formula  symmetry  functional  remark  magnetic moment [μB/formula unit]
GdAu  #51  r2SCAN meta-GGA  -  0.00
NbOTe  Pmmn  r2SCAN+rVV10  -  0.00
CsMnAlF6  #74  r2SCAN+U  -  0.00
LuB2C  Pbam  r2SCAN meta-GGA  -  0.00
FeCo3Al2  #123  HSE06 hybrid DFT  -  5.60
Ca2N (calcium subnitride)  #205  r2SCAN+rVV10  -  0.00
La3NiIr2  #62  DFT (PBEsol)  -  0.00
PtIrSe4  #10  optB86b-vdW  -  0.00
VP2O7  P21/c  r2SCAN meta-GGA  the magnetic order is undecided  1.0
V5Ag7  #12  DFT (PBEsol)  another spin order may be lower  2.09
EuSr2WO6  #14  PBE+U  -  7.0
In15Ge16TcTe48  C2  r2SCAN+rVV10  the magnetic order is undecided  2.00
Rb2V2Br5Cl  #38  HISS  not the ground state  6.0
Li2FeF4  Pbam  r2SCANh  the magnetic order is undecided  0.00
CuCo(CO3)2  #2  r2SCAN meta-GGA  -  2.0
Li4Fe2Zr2O9  Pmma  r2SCAN+U  -  0.00